[r²SCAN+rVV10] Ge₅Se₂I₆ [C2/m]: mean radius of the first coordination shell around the germanium site = 2.783 Å